Simulation summary

r²SCAN+U+rVV10 gives orthorhombic Cl3 F1 Tl2 V1 (No. 71) (remark: elastically unstable) a density of 5.80 g/cm3. r2SCAN gives paraelectric tin thiohypodiphosphate a density of 3.41 g/cm3, an energy above the convex hull of competing phases of 6 meV atom⁻¹ and an atomisation energy per atom of 3.49 eV/atom. When Sn2P2S6 (monoclinic, Pc) is measured, the density is 3.574 g/cm³ (single crystal, calculated from X-ray cell).